{"formula": "Sr4Zn2Ga", "sg": "R-3m", "xc": "DFT-r2SCAN", "abs. cross section per particle volume (small sphere in water, 400–700 nm) [μm²/μm³]": 43, "abs. cross section per particle volume (small sphere in water, 700–1350 nm) [μm²/μm³]": 5.6}
{"formula": "Al3Ca", "sg": "P6_3/mmc, no. 194", "xc": "DFT-r2SCAN", "abs. cross section per particle volume (small sphere in water, 400–700 nm) [μm²/μm³]": 12, "abs. cross section per particle volume (small sphere in water, 700–1350 nm) [μm²/μm³]": 3.5}
{"formula": "InNi2Ba", "sg": "Pmma, no. 51", "xc": "DFT-r2SCAN", "abs. cross section per particle volume (small sphere in water, 400–700 nm) [μm²/μm³]": 23, "abs. cross section per particle volume (small sphere in water, 700–1350 nm) [μm²/μm³]": 7.0}
{"formula": "PtTa2Te6", "sg": "C2/m, no. 12", "xc": "r²SCAN+rVV10", "abs. cross section per particle volume (small sphere in water, 400–700 nm) [μm²/μm³]": 13, "abs. cross section per particle volume (small sphere in water, 700–1350 nm) [μm²/μm³]": 8.0}
{"formula": "BiLaSr", "sg": "I4/mmm, no. 139", "xc": "r²SCAN+rVV10", "abs. cross section per particle volume (small sphere in water, 400–700 nm) [μm²/μm³]": 13, "abs. cross section per particle volume (small sphere in water, 700–1350 nm) [μm²/μm³]": 9.6}
{"formula": "Ni4NbMg", "sg": "F-43m, no. 216", "xc": "DFT-r2SCAN", "abs. cross section per particle volume (small sphere in water, 400–700 nm) [μm²/μm³]": 12, "abs. cross section per particle volume (small sphere in water, 700–1350 nm) [μm²/μm³]": 4.1}
{"formula": "Sm2Li2Ge3", "sg": "Cmcm, no. 63", "xc": "DFT-r2SCAN", "abs. cross section per particle volume (small sphere in water, 400–700 nm) [μm²/μm³]": 12, "abs. cross section per particle volume (small sphere in water, 700–1350 nm) [μm²/μm³]": 5.8}
{"formula": "Al2Ag3Sr", "sg": "Cmcm, no. 63", "xc": "DFT-r2SCAN", "abs. cross section per particle volume (small sphere in water, 400–700 nm) [μm²/μm³]": 20, "abs. cross section per particle volume (small sphere in water, 700–1350 nm) [μm²/μm³]": 5.5}
{"formula": "ZnY2C", "sg": "P6_3/mmc, no. 194", "xc": "DFT-r2SCAN", "abs. cross section per particle volume (small sphere in water, 400–700 nm) [μm²/μm³]": 23, "abs. cross section per particle volume (small sphere in water, 700–1350 nm) [μm²/μm³]": 8.2}
{"formula": "Ga2PdHf", "sg": "P4/mmm, no. 123", "xc": "DFT-r2SCAN", "abs. cross section per particle volume (small sphere in water, 400–700 nm) [μm²/μm³]": 16, "abs. cross section per particle volume (small sphere in water, 700–1350 nm) [μm²/μm³]": 5.9}
{"formula": "Pt9Hf2Sc", "sg": "P4/mmm, no. 123", "xc": "DFT-r2SCAN", "abs. cross section per particle volume (small sphere in water, 400–700 nm) [μm²/μm³]": 6.8, "abs. cross section per particle volume (small sphere in water, 700–1350 nm) [μm²/μm³]": 2.2}
{"formula": "In2Pd8Ge", "sg": "Immm, no. 71", "xc": "DFT-r2SCAN", "abs. cross section per particle volume (small sphere in water, 400–700 nm) [μm²/μm³]": 22, "abs. cross section per particle volume (small sphere in water, 700–1350 nm) [μm²/μm³]": 5.0}